hybrid DFT (HSE06) gives hexagonal LaCu3 (P63/mmc) a cell volume of 155.0 Å³ and a number of atoms in the cell of 8. DFT (r2SCAN) predicts that In2Ga2NAs3 (R3m) has a cell volume (hexagonal axes, 24 atoms) of 532.4 Å³. DFT (LDA) predicts that lonsdaleite (C) (P63/mmc) has a cell volume of 22.10 Å³ and a number of atoms in the cell of 4. HISS predicts that MnCo2Ir2ZnGa2 (P4mm) (remark: doubtful) has a cell volume of 109.9 Å³, a number of atoms in the cell of 8 and a volume per atom of 13.73 Å³.